When trigonal AlMo2VN4 (space group P3m1, #156) is calculated with r²SCAN, the volume of the conventional unit cell is 89.97 Å³ and the number of formula units Z is 1. We ran vdW-DF3-opt2 on orthorhombic CrAs (space group Pnma, #62) and found that its cell volume V is 120.2 Å³ and its number of atoms in the cell is 8. When cubic Ca2SiGeO6 (space group Fm-3m, #225) is calculated with GGA-PBEsol, the unit-cell volume is 390.0 Å³ and the number of atoms in the cell is 40. When tetragonal NbOCl3 (space group P42/mnm, #136) is calculated with LDA, the unit cell volume is 413.6 Å³ and the number of atoms in the cell is 20. We ran r²SCAN on SrCa2Mg3 (space group P4/mmm) and found that its volume of the conventional unit cell is 199.2 Å³, its number of formula units Z is 1 and its volume per atom is 33.20 Å³. We ran r2SCAN+D3(BJ) on trigonal HfW2S2Se4 (space group P3m1, #156) and found that its cell volume V (9 atoms) is 193.0 Å³. When monoclinic C18H13BrO2S (space group P21, #4) is calculated with r2SCAN+rVV10, the unit cell volume is 716.8 Å³, the number of atoms in the cell is 70 and the volume per atom is 10.24 Å³. We ran SevenNet-l3i5 (machine-learned potential) on tetragonal InSc2Si2 (space group P4/mbm, #127) and found that its unit cell volume (Z = 2) is 190.7 Å³. When PoSe2 (space group P-1) is calculated with PET-MAD-S 1.6+D3(BJ) (machine-learned potential), the unit cell volume is 87.74 Å³, the number of atoms in the cell is 3 and the volume per atom is 29.25 Å³. When 2H-GaSb is calculated with PBEsol+D3, the cell volume V is 114.2 Å³ and the number of atoms in the cell is 4. We ran r²SCAN on monoclinic Co3Mn5As4 (space group Pm, #6) and found that its unit cell volume (12 atoms) is 167.6 Å³ and its volume per atom is 13.97 Å³. We ran r²SCAN on RbLiCd3O4 (space group Cm) and found that its unit-cell volume (18 atoms) is 278.8 Å³. We ran r²SCAN on hexagonal HfSe (space group P-6m2, #187) and found that its cell volume V (2 atoms) is 38.56 Å³. When Cd2Hg2ZnTe5 (space group R3m) is calculated with GGA-PBEsol, the volume of the conventional unit cell (hexagonal axes) is 992.9 Å³, the number of formula units Z is 3 and the volume per atom is 33.10 Å³. We ran optB88-vdW on Cu7Te (space group Fm-3m) and found that its cell volume (32 atoms) is 440.6 Å³. We ran GGA-PBE on orthorhombic Al6GaFe5Dy (space group Imm2, #44) and found that its unit cell volume is 375.2 Å³ and its number of formula units Z is 2. When monoclinic In2STe2 (space group P2/m, #10) is calculated with LDA, the cell volume V (10 atoms) is 264.8 Å³ and the volume per atom is 26.48 Å³. When Cd4ZnS4Te (space group C2) is calculated with r²SCAN, the unit cell volume is 517.7 Å³ and the number of formula units Z is 2. We ran r2SCAN+rVV10 on monoclinic PbCs4O4 (space group P21/c, #14) and found that its cell volume is 934.6 Å³ and its number of formula units Z is 4. We ran PET-MAD-S 1.6 (machine-learned potential) on orthorhombic ZrHfN2 (space group Pmma, #51) and found that its unit cell volume is 94.23 Å³ and its number of formula units Z is 2. We ran GGA-PBEsol on orthorhombic Ga4InSb5 (space group Imm2, #44) and found that its volume of the conventional unit cell is 593.5 Å³ and its number of formula units Z is 2. When monoclinic SnHfCa2O6 (space group C2/m, #12) is calculated with MACE-MPA-0 (machine-learned potential), the volume of the unit cell is 260.6 Å³ and the number of atoms in the cell is 20. We ran BEEF-vdW on NiAuIn2 (space group P-3m1) and found that its volume of the unit cell (4 atoms) is 84.42 Å³. We ran r²SCAN on rhombohedral Sr3GeN3 (space group R-3, #148) and found that its volume of the unit cell (hexagonal axes, 42 atoms) is 794.8 Å³.